Computed values

r2SCAN run on Ir₆TiHf (P4/mmm) finished: cell volume V = 118.2 Å³, number of atoms in the cell = 8, volume per atom = 14.77 Å³
PBE run on AlGa₂InAs₄ (Cm) finished: cell volume V = 404.2 Å³, number of formula units Z = 2